We ran r2SCAN on TiNbRu2 (P4/mmm) and found that its reflectance at 450 nm is 62 %, its reflectance at 550 nm is 58 %, its reflectance at 633 nm is 56 % and its reflectance at 650 nm is 56 %.

When Cu2SF (Imma) is calculated with r2SCAN, the reflectance at 450 nm is 12 %, the reflectance at 550 nm is 32 %, the reflectance at 633 nm is 43 % and the reflectance at 650 nm is 45 %.

When Ba2PdAuAl4 (Amm2) is calculated with r2SCAN, the reflectance at 450 nm is 41 %, the reflectance at 550 nm is 43 %, the reflectance at 633 nm is 48 % and the reflectance at 650 nm is 49 %.

We ran r2SCAN on YRhPtIn (F-43m) and found that its reflectance at 450 nm is 42 %, its reflectance at 550 nm is 43 %, its reflectance at 633 nm is 48 % and its reflectance at 650 nm is 49 %.

When BaPd6Sn4 (P-6m2) is calculated with r2SCAN, the reflectance at 450 nm is 49 %, the reflectance at 550 nm is 48 %, the reflectance at 633 nm is 50 % and the reflectance at 650 nm is 52 %.

We ran r2SCAN on LaIr6Ge6 (P6/mmm) and found that its reflectance at 450 nm is 49 %, its reflectance at 550 nm is 57 %, its reflectance at 633 nm is 56 % and its reflectance at 650 nm is 56 %.

When ZrRhP (Pnma) is calculated with r2SCAN, the reflectance at 450 nm is 49 %, the reflectance at 550 nm is 50 %, the reflectance at 633 nm is 56 % and the reflectance at 650 nm is 56 %.

When YPd4 (Imma) is calculated with r2SCAN, the reflectance at 450 nm is 52 %, the reflectance at 550 nm is 53 %, the reflectance at 633 nm is 54 % and the reflectance at 650 nm is 55 %.

We ran r2SCAN on Hf6Pd7Ga16 (Fm-3m) and found that its reflectance at 450 nm is 58 %, its reflectance at 550 nm is 59 %, its reflectance at 633 nm is 56 % and its reflectance at 650 nm is 57 %.

When Sc2GeAs (Cmcm) is calculated with r2SCAN, the reflectance at 450 nm is 43 %, the reflectance at 550 nm is 45 %, the reflectance at 633 nm is 40 % and the reflectance at 650 nm is 40 %.

When Ca2Rh3P2 (C2/m) is calculated with r2SCAN, the reflectance at 450 nm is 42 %, the reflectance at 550 nm is 44 %, the reflectance at 633 nm is 48 % and the reflectance at 650 nm is 50 %.

When RhGe4 (P3121) is calculated with r2SCAN, the reflectance at 450 nm is 61 %, the reflectance at 550 nm is 61 %, the reflectance at 633 nm is 59 % and the reflectance at 650 nm is 59 %.

We ran r2SCAN on Hf3Zr3NbN8 (R-3m) and found that its reflectance at 450 nm is 20 %, its reflectance at 550 nm is 58 %, its reflectance at 633 nm is 81 % and its reflectance at 650 nm is 82 %.

We ran r2SCAN on ScAu2Zn3 (P6/mmm) and found that its reflectance at 450 nm is 48 %, its reflectance at 550 nm is 48 %, its reflectance at 633 nm is 49 % and its reflectance at 650 nm is 52 %.

When Sr2Zn3Al4Si (P-4m2) is calculated with r2SCAN, the reflectance at 450 nm is 58 %, the reflectance at 550 nm is 55 %, the reflectance at 633 nm is 57 % and the reflectance at 650 nm is 56 %.

When TiTaWRh (P4mm) is calculated with r2SCAN, the reflectance at 450 nm is 57 %, the reflectance at 550 nm is 62 %, the reflectance at 633 nm is 67 % and the reflectance at 650 nm is 67 %.

When Sr2RhPdZn (Imm2) is calculated with r2SCAN, the reflectance at 450 nm is 45 %, the reflectance at 550 nm is 45 %, the reflectance at 633 nm is 50 % and the reflectance at 650 nm is 50 %.

We ran r2SCAN on KHg2 (Imma) and found that its reflectance at 450 nm is 34 %, its reflectance at 550 nm is 22 %, its reflectance at 633 nm is 32 % and its reflectance at 650 nm is 36 %.

We ran r2SCAN on Zr3NbRu4 (Pmmm) and found that its reflectance at 450 nm is 53 %, its reflectance at 550 nm is 53 %, its reflectance at 633 nm is 54 % and its reflectance at 650 nm is 54 %.

We ran r2SCAN on TiVRuSn (F-43m) and found that its reflectance at 450 nm is 59 %, its reflectance at 550 nm is 57 %, its reflectance at 633 nm is 54 % and its reflectance at 650 nm is 54 %.

When CaCuGa (Pnma) is calculated with r2SCAN, the reflectance at 450 nm is 60 %, the reflectance at 550 nm is 60 %, the reflectance at 633 nm is 57 % and the reflectance at 650 nm is 57 %.

We ran r2SCAN on MgZrAgZn (F-43m) and found that its reflectance at 450 nm is 53 %, its reflectance at 550 nm is 50 %, its reflectance at 633 nm is 52 % and its reflectance at 650 nm is 53 %.

We ran r²SCAN+rVV10 on SrSn4Se8 (R-3m) and found that its reflectance at 450 nm is 30 %, its reflectance at 550 nm is 28 %, its reflectance at 633 nm is 25 % and its reflectance at 650 nm is 25 %.

When CaY3Pd4 (P4/mmm) is calculated with r2SCAN, the reflectance at 450 nm is 36 %, the reflectance at 550 nm is 52 %, the reflectance at 633 nm is 65 % and the reflectance at 650 nm is 66 %.